CaYCo4Ge4 (space group P4/mmm) by DFT (r2SCAN) → magnetic moment per formula unit 0.00 μB
NaCa2N (space group P-3m1) by DFT (LDA) → magnetic moment per formula unit 0.00 μB
GaZr2MoN5 (space group I-4m2) by DFT (r2SCAN) (remark: the magnetic order is undecided) → magnetic moment per formula unit 0.54 μB
Ra24Ba4In24OSe19 (space group Cm) by r2SCAN+rVV10 → magnetic moment per formula unit 0.00 μB
Mn3Si2Te6 (space group P-31c) by DFT (LDA) (remark: not the ground state) → magnetic moment per formula unit 12.71 μB
Zn3BeTe4 (space group P-43m) by DFT (r2SCAN) → magnetic moment per formula unit 0.00 μB
Ba2BiScO6 (space group Fm-3m) by DFT (r2SCAN) → magnetic moment per formula unit 0.00 μB
MnS2 (space group R-3m) by rVV10 (remark: other calculations of this phase find no net moment) → magnetic moment per formula unit 2.97 μB
CaFe2O2(AsO4)2 (space group C2/m) by r2SCAN+U → magnetic moment per formula unit 0.00 μB
MoAs2O6 (space group Fmm2) by r2SCAN+rVV10 → magnetic moment per formula unit 0.00 μB
Li2UN2 (space group P-3m1) by hybrid DFT (HSE06) (remark: other calculations of this phase find no net moment) → magnetic moment per formula unit 2.0 μB
Mo3WPt6Au6 (space group I4mm) by DFT (r2SCAN) (remark: another spin order may be lower) → magnetic moment per formula unit 10.49 μB